When D011 NiAl3 is calculated with r²SCAN, quasi-harmonic to first order, at constant pressure, with the electrons' part, if any, the C_p(300 K) from r2SCAN is 90.4 J/(mol K).

We ran r2SCAN on Y2IrSb (Amm2, no. 38) and found that its convex hull distance ΔE_hull is 111 meV/atom, its cohesive energy is 5.50 eV/atom, its DOS(E_F) is 0.34 per eV per atom, its Sommerfeld parameter γ from the bare DOS at E_F is 3.16 mJ/(mol K²), its theoretical density is 8.41 g/cc and its ΔE_f with SOC is -1.005 eV/atom.

We ran r2SCAN on Zr2Fe3Ga (P63/mmc, no. 194) and found that its convex hull distance ΔE_hull is 17 meV/atom, its cohesive energy is 5.03 eV/atom, its DOS(E_F) is 0.80 per eV per atom, its Sommerfeld parameter γ from the bare DOS at E_F is 11.34 mJ/(mol K²) and its theoretical density is 7.65 g/cc.

We ran r2SCAN on Ba3SrSn2 (Ibam, no. 72) and found that its C_v(50 K) is 101.4 J/(mol K), its C_v(100 K) is 133.8 J/(mol K), its C_v(200 K) is 145.2 J/(mol K), its C_v(298 K) is 147.6 J/(mol K), its C_v(600 K) is 149.4 J/(mol K) and its C_v(1000 K) is 149.4 J/(mol K).

When CoPdAs (P4/nmm, no. 129) is calculated with r2SCAN, the convex hull distance ΔE_hull is 0.0 meV/atom, the cohesive energy is 4.18 eV/atom, the DOS(E_F) is 0.19 per eV per atom, the Sommerfeld parameter γ from the bare DOS at E_F is 1.32 mJ/(mol K²) and the theoretical density is 9.71 g/cc.

We ran r²SCAN+U+rVV10 on Cs2KCr2Cl7 (I4/mmm, no. 139) and found that its convex hull distance ΔE_hull is 32 meV/atom, its DOS(E_F) is 0.18 per eV per atom, its Sommerfeld parameter γ from the bare DOS at E_F is 5.0 mJ/(mol K²) and its theoretical density is 3.32 g/cc.

We ran r²SCAN+rVV10 on FeNbTe5 (Cmcm, no. 63) and found that its convex hull distance ΔE_hull is 37 meV/atom, its cohesive energy is 3.73 eV/atom, its DOS(E_F) is 0.30 per eV per atom, its Sommerfeld parameter γ from the bare DOS at E_F is 4.90 mJ/(mol K²), its theoretical density is 6.86 g/cc and its ΔE_f with SOC is -0.265 eV/atom.

When MgTi2O4 (R3m, no. 160) (double counting: following, bands: r2scan, kelvin: 600) is calculated with r²SCAN+DMFT at 600 K, the DMFT magnetic-ion character of the band-edge states (lesser of the two edge values, 0 if there is no gap or a broad band defines it) is 0.00 % and the electronic heat capacity coefficient by DMFT is 21.7 mJ/(mol K²).

We ran r2SCAN on YNi2B2C (I4/mmm, no. 139) and found that its S_vib at 50 K is 5.4 J/(mol K), its S_vib at 100 K is 25.8 J/(mol K), its S_vib at 200 K is 73.8 J/(mol K), its S_vib at 298 K is 115.2 J/(mol K), its S_vib at 600 K is 203.4 J/(mol K) and its S_vib at 1000 K is 275.4 J/(mol K).

When Sr3Ni4Cu2P6 (Immm, no. 71) is calculated with r2SCAN, the convex hull distance ΔE_hull is 45 meV/atom, the cohesive energy is 4.25 eV/atom, the DOS(E_F) is 0.50 per eV per atom, the Sommerfeld parameter γ from the bare DOS at E_F is 17.5 mJ/(mol K²) and the theoretical density is 5.41 g/cc.

When Ca3Sn2N2 (I4/mmm, no. 139) is calculated with r²SCAN, harmonic, the first phonon band gap edge ratio from r2SCAN (upper/lower, 1 when there is no gap) is 1.4, the zero-point vibrational energy (ZPVE) from the r2SCAN meta-GGA is 41.9 meV/atom and the S_vib(298 K, r2SCAN) is 210.7 J/(mol K).

When CaPdGaGe2 (I4mm, no. 107) is calculated with r2SCAN, the convex hull distance ΔE_hull is 68 meV/atom, the cohesive energy is 3.89 eV/atom, the DOS(E_F) is 0.27 per eV per atom, the Sommerfeld parameter γ from the bare DOS at E_F is 3.20 mJ/(mol K²) and the theoretical density is 6.08 g/cc.

We ran r²SCAN+rVV10 on BaAg5S4 (P-1) and found that its convex hull distance ΔE_hull is 122 meV/atom, its cohesive energy is 3.52 eV/atom, its DOS(E_F) is 0.44 per eV per atom, its Sommerfeld parameter γ from the bare DOS at E_F is 10.5 mJ/(mol K²) and its theoretical density is 5.37 g/cc.

We ran PET-OMAD, anharmonic (SCPH), at 300 K, on a structure that the potential relaxed and DFT didn't on Ca2YSe3 (P-3m1, no. 164) (temperature: 300) and found that its volume at 300 K from SCPH with a machine-learned potential is 24.57 Å3/atom and its vibrational entropy at 300 K from SCPH with a machine-learning potential is 211.8 J/(mol K).

We ran r2SCAN on Rb3KHg2F9 (P-3m1, no. 164) and found that its convex hull distance ΔE_hull is 14 meV/atom, its cohesive energy is 3.06 eV/atom, its DOS(E_F) is 0.19 per eV per atom, its Sommerfeld parameter γ from the bare DOS at E_F is 6.8 mJ/(mol K²), its theoretical density is 4.99 g/cc and its ΔE_f with SOC is -2.266 eV/atom.

We ran r²SCAN+U on Sr3LaMn4O12 (P-42m, no. 111) and found that its convex hull distance ΔE_hull is 10 meV/atom, its DOS(E_F) is 0.10 per eV per atom, its Sommerfeld parameter γ from the bare DOS at E_F is 4.8 mJ/(mol K²) and its theoretical density is 5.99 g/cc.